First-principles data

formula; space group; case; method; remark; result
NiCoMnS3; No. 11; -; r2SCAN+rVV10; -; "distance between the nearest cobalt and sulfur atoms 2.18 Å; distance between the nearest nickel and sulfur atoms 2.22 Å; distance between the nearest manganese and sulfur atoms 2.31 Å"
CuNi2Br6; No. 2; -; r2SCAN+U+rVV10; -; magnetic moment per atom 0.00 Bohr magnetons per atom
Cs2KPaS4; No. 10; -; r2SCAN+rVV10; -; "modulus of rigidity 17.9 GPa; elastic modulus (E) 45.2 GPa; Poisson's coefficient ν 0.26; crystallographic density Dx 4.32 g/cc; bulk modulus B 31.3 GPa; universal anisotropy factor AU 0.65"
La4N2Se3; No. 15; (101) facet, terminated by N over LaSe; r2SCAN+rVV10; -; surface formation energy 0.69 J/m2
AuAg2Sn; No. 119; Cd at the Au position, 1/8 substitution; PBEsol; doubtful; ΔE_sub 0.47 eV
Cu3TiO4; No. 14; -; r2SCAN+U and HSE06; -; "band center of the strongest IR absorption 404 cm^-1; infrared intensity IIR of the strongest IR-active phonon 1646 km/mol; IR intensity summed over all modes 6764 km/mol; maximum polar LO phonon wavenumber 733 cm^-1"
TiTaO4; No. 51; -; r2SCAN+U; the magnetic order is undecided; "largest atomic magnetic moment 0.52 μB; μ0M 0.12 T; absolute DOS spin polarization at EF 64 %; FM stabilisation energy against the most favourable competing order 0.0 meV per magnetic atom"
Li3Zn2SbO6; No. 12; Si at the Sb position; r2SCAN with HSE06 band edges; further charges may be stable; photoluminescence linewidth at 300 K for recombination of a conduction-band electron with the defect in charge state 0 0.71 eV